Task: estimate the r2SCAN meta-GGA result for NbCuZn6 (Fm-3m).
Answer: net magnetic moment μ 0.00 Bohr magnetons per atom